Simulation summary

With r2SCAN with HSE06 band edges, we obtain for S$_\text{O}$ in rhombohedral Si$_{5}$O(PO$_{4}$)$_{6}$ in R$\bar{3}$ (crystallographic site 18f, atomic coordinates (0.02, 0.82, 0.41)) (remark: further charges may be stable) a transition level ε(+/0) measured from the VBM of 0.97 eV and a transition level ε(+/0) measured down from the CBM of 6.87 eV.
With HSE, we obtain for O$_\text{As}$ in monoclinic Ba$_{3}$Si$_{2}$As$_{4}$ in C2/c (crystallographic site 8f, atomic coordinates (0.24, 0.43, 0.25)) a transition level ε(+/0) measured from the VBM of 1.31 eV and a transition level ε(+/0) measured down from the CBM of 0.02 eV.
Calculations on Fe on Sc's site in ScAlN2 in Pmc21 with HSE yield a transition level ε(+/0) measured from the VBM of 0.45 eV, a transition level ε(+/0) measured down from the CBM of 3.77 eV, a transition level ε(0/-) measured from the VBM of 2.64 eV and a transition level ε(0/-) measured down from the CBM of 1.58 eV.
With HSE, we obtain for Li$_\text{Mg}$ in orthorhombic La$_{2}$MgZnTe$_{5}$ in Cmc2$_{1}$ a transition level ε(0/-) measured from the VBM of 0.02 eV and a transition level ε(0/-) measured down from the CBM of 1.36 eV.
With r2SCAN+rVV10 with HSE06 band edges, we obtain for Cr on Zn's site in Sr2ZnP2 in Cmc21 a transition level ε(2+/+) measured from the VBM of 0.09 eV, a transition level ε(2+/+) measured down from the CBM of 1.46 eV, a transition level ε(+/0) measured from the VBM of 0.38 eV, a transition level ε(+/0) measured down from the CBM of 1.17 eV, a transition level ε(0/-) measured from the VBM of 0.76 eV and a transition level ε(0/-) measured down from the CBM of 0.79 eV.
With r2SCAN with HSE06 band edges, we obtain for Sm$_\text{Sr}$ in tetragonal BaSr$_{2}$F$_{6}$ in I4/mmm (remark: 4f levels left out) a transition level ε(+/0) measured from the VBM of 7.81 eV and a transition level ε(+/0) measured down from the CBM of 0.85 eV.
Calculations on In$_\text{Cd}$ in tetragonal Ag$_{2}$CdSiSe$_{4}$ in I$\bar{4}$2m with r2SCAN+rVV10 with HSE06 band edges (remark: further charges may be stable) yield a transition level ε(+/-) measured from the VBM of 1.30 eV and a transition level ε(+/-) measured down from the CBM of 0.10 eV.
With r2SCAN with HSE06 band edges, we obtain for Fe on Mg's site in Cs4Mg3H10 in Cmce (site 4a at 0 0 0) (remark: further charges may be stable) a transition level ε(+/0) measured from the VBM of 2.24 eV and a transition level ε(+/0) measured down from the CBM of 2.03 eV.
Calculations on Y$_\text{V}$ in scheelite-type YVO$_{4}$ in I4$_{1}$/a with DD-RSH-CAM yield a transition level ε(2+/-) measured from the VBM of 2.10 eV, a transition level ε(2+/-) measured down from the CBM of 3.61 eV, a transition level ε(-/2-) measured from the VBM of 2.61 eV and a transition level ε(-/2-) measured down from the CBM of 3.10 eV.
Calculations on V$_\text{Nb}$ in monoclinic BaAlNbO$_{5}$ in C2/c with r2SCAN with HSE06 band edges (remark: further charges may be stable) yield a transition level ε(3+/-) measured from the VBM of 1.66 eV, a transition level ε(3+/-) measured down from the CBM of 2.82 eV, a transition level ε(-/2-) measured from the VBM of 1.88 eV, a transition level ε(-/2-) measured down from the CBM of 2.60 eV, a transition level ε(2-/3-) measured from the VBM of 1.93 eV and a transition level ε(2-/3-) measured down from the CBM of 2.55 eV.
Calculations on Li$_\text{Sr}$ in trigonal Sr$_{3}$P$_{6}$O$_{6}$N$_{8}$ in P$\bar{3}$ (2d site at (1/3, 2/3, 0.12)) with r2SCAN with HSE06 band edges (remark: further charges may be stable) yield a transition level ε(0/-) measured from the VBM of 0.76 eV and a transition level ε(0/-) measured down from the CBM of 5.25 eV.
Calculations on Y on Ca's site in CaF2 in Pnma with HSE yield a transition level ε(+/0) measured from the VBM of 9.33 eV, a transition level ε(+/0) measured down from the CBM of 0.69 eV, a transition level ε(0/-) measured from the VBM of 9.49 eV and a transition level ε(0/-) measured down from the CBM of 0.53 eV.
Calculations on N$_\text{Te}$ in monoclinic ordered CuIn$_{0.5}$Ga$_{0.5}$TeSe in C2 with r2SCAN+rVV10 with HSE06 band edges yield a transition level ε(0/-) measured from the VBM of 0.03 eV and a transition level ε(0/-) measured down from the CBM of 0.94 eV.
With HSE, we obtain for Ag$_\text{i}$ in quartz (SiO$_{2}$) in P3$_{2}$21 (remark: further charges may be stable) a transition level ε(2+/+) measured from the VBM of 0.19 eV, a transition level ε(2+/+) measured down from the CBM of 7.62 eV, a transition level ε(+/-) measured from the VBM of 6.09 eV and a transition level ε(+/-) measured down from the CBM of 1.72 eV.
With HSE, we obtain for Ge$_\text{As}$ in monoclinic K$_{2}$AgAs$_{3}$Se$_{6}$ in P2$_{1}$/c (Wyckoff 4e, x = 0.39, y = 0.17, z = 0.51) a transition level ε(+/0) measured from the VBM of 0.41 eV, a transition level ε(+/0) measured down from the CBM of 1.73 eV, a transition level ε(0/-) measured from the VBM of 0.76 eV and a transition level ε(0/-) measured down from the CBM of 1.38 eV.
Calculations on C$_\text{i}$ in 4H-SiC in P6$_{3}$mc with HSE yield a transition level ε(-/2-) measured from the VBM of 2.75 eV and a transition level ε(-/2-) measured down from the CBM of 0.39 eV.